PET-OMat-S (machine-learned potential) predicts that Fe3CoMn3 [No. 8] has a unit-cell volume (Z = 2) of 155.2 Å³.
r2SCAN gives Ba2La2NbAs5 [No. 11] a unit-cell volume of 650.2 Å³, a number of atoms in the cell of 20 and a volume per atom of 32.51 Å³.
rev-vdW-DF2 predicts that Cs3Cl2 [No. 166] has a unit-cell volume (hexagonal axes, 15 atoms) of 803.4 Å³.
r2SCAN gives LaMg [No. 63] a unit-cell volume (8 atoms) of 255.7 Å³.
r2SCAN gives CaIn2Bi2 [No. 194] a unit-cell volume (10 atoms) of 343.9 Å³.
PBEsol gives MgScIrCu [No. 216] a unit-cell volume of 249.9 Å³, a number of atoms in the cell of 16 and a volume per atom of 15.62 Å³.
r²SCANh predicts that TlAg31O16N16S8 [No. 1] has a unit-cell volume of 1087 Å³ and a number of atoms in the cell of 72.
HSE06 gives CaMgPCl [No. 186] a unit-cell volume of 196.2 Å³, a number of atoms in the cell of 8 and a volume per atom of 24.53 Å³.
rev-vdW-DF2 predicts that CuAl2O4 [No. 227] has a unit-cell volume (56 atoms) of 536.5 Å³.
Tersoff (force field) predicts that SiGe [P3m1] has a unit-cell volume of 127.7 Å³ and a number of formula units Z of 3.
PBEsol predicts that Pb4SnTe5 [No. 166] has a unit-cell volume (hexagonal axes, 30 atoms) of 989.1 Å³.
PBE gives AgPb [No. 221] a unit-cell volume of 49.12 Å³ and a number of atoms in the cell of 2.
HSE06 gives AlSbO4 [No. 13] a unit-cell volume of 119.3 Å³, a number of atoms in the cell of 12 and a volume per atom of 9.940 Å³.
PBEsol predicts that Zr6AuSn [Pm-3] has a unit-cell volume (Z = 1) of 166.1 Å³ and a volume per atom of 20.77 Å³.
PET-OMat-S (machine-learned potential) predicts that Ti2Ir3Sn2 [No. 160] has a unit-cell volume (hexagonal axes) of 370.3 Å³, a number of formula units Z of 3 and a volume per atom of 17.63 Å³.
r²SCANh predicts that corundum-type In2O3 [R-3c] has a unit-cell volume (hexagonal axes) of 378.6 Å³ and a number of atoms in the cell of 30.
r²SCAN+rVV10 predicts that Cd2PbAs2 [No. 164] has a unit-cell volume of 124.9 Å³ and a number of atoms in the cell of 5.
r2SCAN predicts that CaLa6Rh4 [No. 1] has a unit-cell volume (Z = 1) of 311.5 Å³.
LAK predicts that CsKP3 [Fmmm] has a unit-cell volume of 1311 Å³ and a number of atoms in the cell of 40.
GFN1-xTB (tight binding) gives ZrRh8 [No. 139] a unit-cell volume of 280.0 Å³, a number of formula units Z of 2 and a volume per atom of 15.55 Å³.
PBEsol gives Cr2As [No. 225] (remark: not the ground state) a unit-cell volume of 176.2 Å³ and a number of formula units Z of 4.
r2SCAN gives MgZr2O5 [No. 63] a unit-cell volume (Z = 4) of 430.7 Å³.
r²SCAN+rVV10 gives SbClOF8 [No. 33] a unit-cell volume (Z = 4) of 625.2 Å³ and a volume per atom of 14.21 Å³.
r2SCAN gives MgPt2In [No. 139] a unit-cell volume of 131.9 Å³ and a number of atoms in the cell of 8.